Formula; Symmetry; Method; Unit cell volume [Å³]; Number of atoms in the cell
monoclinic Pb₆SSe₅; Cm; PET-OMAD-S (machine-learned potential); 823.3; 24
tetragonal Zn₂Cu₃V; P4/mmm; r²SCAN; 75.30; 6